DFT results

compound & space group & method & result \\
\hline
ordered Mg$_{0.5}$Cd$_{0.5}$Ag & Fm$\bar{3}$m & r2SCAN meta-GGA & unit cell volume (16 atoms) 292.8 Å³ \\
Na$_{2}$KInF$_{6}$ & Fm$\bar{3}$m & r2SCAN meta-GGA & conventional cell volume (Z = 4) 728.9 Å³ \\
Mo2Cr3Fe & R-3m & SCAN & volume of the conventional unit cell (hexagonal axes, Z = 3) 223.6 Å³ \\
TiBiS$_{2}$ & P$\bar{6}$m2 & TM & volume of the conventional unit cell (4 atoms) 85.48 Å³; volume per atom 21.37 Å³ \\
AgInSnTe3Se & P1 & HSE06 hybrid DFT & unit cell volume 236.5 Å³; number of atoms in the cell 7; volume per atom 33.79 Å³ \\
MoCoNi$_{6}$ & P6$_{3}$/mmc & r2SCAN meta-GGA & cell volume V (Z = 2) 179.0 Å³ \\
TiTa$_{3}$ & Fm$\bar{3}$m & BEEF-vdW & unit cell volume 288.1 Å³; number of atoms in the cell 16 \\
KBaScWO$_{6}$ & P4$_{2}$/mmc & r2SCAN meta-GGA & unit-cell volume (20 atoms) 266.2 Å³; volume per atom 13.31 Å³ \\
Pb2ZnWO6 & Pmn21 & r2SCAN meta-GGA & cell volume V (Z = 2) 278.6 Å³ \\
Cr$_{4}$AlTe$_{8}$ & F$\bar{4}$3m & MACE-MPA-0 (machine-learned potential) & unit cell volume (Z = 4) 1461 Å³; volume per atom 28.10 Å³ \\
CaTiAu2Ge & I-4m2 & DFT-LDA & cell volume (10 atoms) 191.2 Å³ \\
Ga$_{2}$Al$_{2}$As$_{3}$Sb & R3m & MS-B86bl & unit cell volume (hexagonal axes, 24 atoms) 599.7 Å³; volume per atom 24.99 Å³ \\
LaAl & Cmcm & revTPSS & cell volume V 413.1 Å³; number of formula units Z 8 \\
Pt$_{2}$Ni$_{2}$SiGe$_{3}$ & Pm & DFT (PBEsol) & volume of the conventional unit cell (8 atoms) 115.1 Å³ \\
V3Fe3Sn4 & P-3m1 & r2SCAN meta-GGA & conventional cell volume 342.6 Å³; number of formula units Z 2 \\
Li$_{2}$NiP$_{4}$O$_{12}$ & Pnma & HSE06 hybrid DFT & unit cell volume 878.6 Å³; number of formula units Z 4; volume per atom 11.56 Å³ \\
Au$_{5}$ZnSb & P4/mmm & DFT (PBEsol) & conventional cell volume 131.0 Å³; number of formula units Z 1 \\
ScAlN$_{2}$ & Pna2$_{1}$ & r2SCAN meta-GGA & volume of the unit cell 193.9 Å³; number of formula units Z 4; volume per atom 12.12 Å³ \\
BiTe$_{2}$ & P$\bar{1}$ & SCAN+rVV10 & unit cell volume 203.0 Å³; number of formula units Z 2 \\
Ca$_{2}$Au$_{5}$Al$_{2}$ & P4/mmm & SevenNet-l3i5 (machine-learned potential) & unit cell volume (Z = 1) 190.5 Å³ \\
BaTi2VCo3Sb4 & R3m & r2SCAN meta-GGA & cell volume V (hexagonal axes, 33 atoms) 670.9 Å³ \\
InPdCu2Sn8 & I4/mmm & HSE12s & volume of the conventional unit cell (24 atoms) 588.5 Å³ \\
WZ indium monophosphide & - & Vashishta (force field) & unit cell volume 103.4 Å³; number of formula units Z 2 \\
Zn$_{10}$SSe$_{8}$Te & Cm & PBE+D3(BJ) & volume of the unit cell 911.6 Å³; number of formula units Z 2 \\